Calculated properties

According to anisotropic Eliashberg theory in r2SCAN, AlGeO2 (R-3m) has a superconducting temperature by anisotropic Eliashberg theory in r2SCAN, with any correction for spin-orbit coupling of 4.0 K.
At the anisotropic Eliashberg theory in r2SCAN level, Ti$_{6}$Ru$_{6}$AsP$_{5}$ (No. 189) (spin-orbit: if heavy) shows a superconducting temperature by anisotropic Eliashberg theory in r2SCAN, with any correction for spin-orbit coupling of 28.9 K.
At the anisotropic Eliashberg theory in r2SCAN level, La$_{4}$Rh$_{3}$Si (No. 25) shows a superconducting temperature by anisotropic Eliashberg theory in r2SCAN, with any correction for spin-orbit coupling of 1.4 K.